{"formula": "Mg2PdO4", "sg": "Imma", "case": "electrons", "xc": "HSE06 + SOC", "Seebeck coefficient at 900 K (doping 1e+18 per cm³) [μV/K]": -737, "Seebeck coefficient at 900 K (doping 1e+19 per cm³) [μV/K]": -539, "Seebeck coefficient at 900 K (doping 1e+20 per cm³) [μV/K]": -343, "Seebeck coefficient at 900 K (doping 1e+21 per cm³) [μV/K]": -162}
{"formula": "tetragonal InLiO₂", "case": "hole carriers", "xc": "r2SCAN + SOC", "highest power factor over relaxation time (300 K) [×10¹⁰ W/(m K² s)]": 24, "highest power factor over relaxation time (600 K) [×10¹⁰ W/(m K² s)]": 64, "highest power factor over relaxation time (900 K) [×10¹⁰ W/(m K² s)]": 97}
{"formula": "V₂PdBaO₈", "sg": "P3̄, no. 147", "case": "T = 300 K", "xc": "r2SCAN meta-GGA", "lattice thermal conductivity [W/(m K)]": 2.6, "isotopically pure lattice thermal conductivity [W/(m K)]": 2.6, "lattice thermal conductivity in 100 nm grains [W/(m K)]": 2.0, "lattice thermal diffusivity [mm²/s]": 1.2, "isochoric heat capacity [MJ/(m³ K)]": 2.14, "heat capacity weighted anharmonic linewidth percent of frequency": 2.6}
{"formula": "Cr₂Tl₂GeS₆", "sg": "C2/m, no. 12", "xc": "r2SCAN meta-GGA", "electron density of states mass [m_e]": 3.8, "effective density of conduction states at 300 K [per cm³]": 1.9e+20, "distance to the next conduction band of its spin [eV]": 0.08, "hole mass [m_e]": 0.66, "hole density of states mass [m_e]": 1.7, "effective density of valence states at 300 K [per cm³]": 5.6e+19}